Task: estimate the r²SCAN result for Pd3AuAl2 (P21/m).
Answer: average partial charge on palladium by Bader partitioning -0.96 e, average partial charge on gold by Bader partitioning -0.96 e and average partial charge on aluminum by Bader partitioning 1.92 e

Task: estimate the r²SCAN result for Au2Y (Cmcm).
Answer: average partial charge on yttrium by Bader partitioning 1.84 e and average partial charge on gold by Bader partitioning -0.92 e

Q: What does r2SCAN+rVV10 give for PdLi2Br5 (Cmcm)?
A: The average partial charge on lithium by Bader partitioning is 0.91 e, the average partial charge on palladium by Bader partitioning is 0.62 e and the average partial charge on bromine by Bader partitioning is -0.49 e.

Task: estimate the r2SCAN+rVV10 result for InYTeS (R3m).
Answer: average partial charge on yttrium by Bader partitioning 1.94 e, average partial charge on indium by Bader partitioning 0.56 e, average partial charge on tellurium by Bader partitioning -1.14 e and average partial charge on sulfur by Bader partitioning -1.36 e

Q: What does r²SCAN give for WNd2C2 (P4_2/mnm)?
A: The average partial charge on neodymium by Bader partitioning is 1.32 e, the average partial charge on tungsten by Bader partitioning is 0.88 e and the average partial charge on carbon by Bader partitioning is -1.77 e.

Q: What does r²SCAN give for Ca2BaCs3H9 (P-3m1)?
A: The average partial charge on cesium by Bader partitioning is 0.77 e, the average partial charge on barium by Bader partitioning is 1.47 e, the average partial charge on calcium by Bader partitioning is 1.52 e and the average partial charge on hydrogen by Bader partitioning is -0.76 e.

Task: estimate the r²SCAN result for CaCuGaGe2 (I-4m2).
Answer: average partial charge on calcium by Bader partitioning 1.41 e, average partial charge on copper by Bader partitioning -0.14 e, average partial charge on gallium by Bader partitioning 0.14 e and average partial charge on germanium by Bader partitioning -0.71 e

Task: estimate the r²SCAN result for Co5ErP3 (Pnma).
Answer: average partial charge on erbium by Bader partitioning 1.65 e, average partial charge on cobalt by Bader partitioning 0.10 e and average partial charge on phosphorus by Bader partitioning -0.71 e